crystal & space group & method & result \\
\hline
MnTi3V2(PO4)6 & R3 & r2SCAN+U & mean Bader charge (Mn) 1.63 e; mean Bader charge (Ti) 2.47 e; mean Bader charge (V) 1.66 e; mean Bader charge (P) 3.90 e; mean Bader charge (O) -1.49 e \\
Rb2VCl5F & I4mm & r2SCAN+U+rVV10 & mean Bader charge (Rb) 0.88 e; mean Bader charge (V) 2.05 e; mean Bader charge (Cl) -0.64 e; mean Bader charge (F) -0.63 e \\
LiAgMgBr4 & Imma & r2SCAN+rVV10 & mean Bader charge (Li) 0.91 e; mean Bader charge (Ag) 0.50 e; mean Bader charge (Mg) 1.71 e; mean Bader charge (Br) -0.78 e \\
Mg14CoNi & Amm2 & r²SCAN & mean Bader charge (Mg) 0.58 e; mean Bader charge (Co) -4.06 e; mean Bader charge (Ni) -3.79 e \\
Bi2ZnVO6 & P4mm & r2SCAN+U & mean Bader charge (Bi) 1.94 e; mean Bader charge (Zn) 1.34 e; mean Bader charge (V) 2.12 e; mean Bader charge (O) -1.22 e \\
SrMg9Pd3 & C2/m & r²SCAN & mean Bader charge (Sr) 1.25 e; mean Bader charge (Mg) 1.10 e; mean Bader charge (Pd) -3.71 e \\
ScNiAl3 & Pnma & r²SCAN & mean Bader charge (Sc) 1.45 e; mean Bader charge (Ni) -3.96 e; mean Bader charge (Al) 0.84 e \\
TiFeZn4 & F-43m & r²SCAN & mean Bader charge (Ti) 1.22 e; mean Bader charge (Fe) 0.00 e; mean Bader charge (Zn) -0.30 e \\